First-principles data

| Compound | Space group | Case | Theory | Result | measured |
|---|---|---|---|---|---|
| Ga$_2$AlBP$_4$ | #156 | - | GFN1-xTB (tight binding) | min. optical phonon freq. at Γ (imag. as negative) 64.46 cm⁻¹ | - |
| Hg$_3$ZnSe$_3$Te | #6 | - | optPBE-vdW | min. optical phonon freq. at Γ (imag. as negative) 12.61 cm⁻¹ | - |
| YCo2P2 | I4/mmm | - | r2SCAN | min. optical phonon freq. at Γ (imag. as negative) 164.7 cm⁻¹ | - |
| ScHfSnN | P-6m2 | - | SevenNet-0 (machine-learned potential) | min. optical phonon freq. at Γ (imag. as negative) 41.97 cm⁻¹ | - |
| La$_3$AgO$_6$ | #10 | - | r2SCAN | min. optical phonon freq. at Γ (imag. as negative) 48.40 cm⁻¹; average electronic part of the relative permittivity 5.233; orientationally averaged refractive index in the long-wavelength limit 2.288 | - |
| TaPt | #123 | - | LDA | min. optical phonon freq. at Γ (imag. as negative) 121.4 cm⁻¹ | - |
| NiAs-type BaO | #194 | under uniaxial strain of +2.4% in the [1-100] direction | r2SCAN | min. optical phonon freq. at Γ (imag. as negative) 78.01 cm⁻¹; average electronic part of the relative permittivity 4.169; orientationally averaged refractive index in the long-wavelength limit 2.042 | unstrained BaO (Fm-3m): electronic permittivity = 4 (298 K); unstrained BaO (rock-salt, Fm-3m): refractive index = 1.98 (at 589 nm) |
| Cd$_2$Fe$_3$Si | #166 | (0001) biaxial strain, ε$_∥$ = +2.4%, ε$_⊥$ = 0 | PBEsol | min. optical phonon freq. at Γ (imag. as negative) 114.7 cm⁻¹ | - |